Computed values

Crystal; Space group; Method; Mean net atomic charge of Sc from Bader analysis [e]; Mean net atomic charge of Pd from Bader analysis [e]; Mean net atomic charge of Al from Bader analysis [e]
Sc2PdAl8; P4/mmm, tetragonal; r2SCAN meta-GGA; 1.28; -3.83; 0.16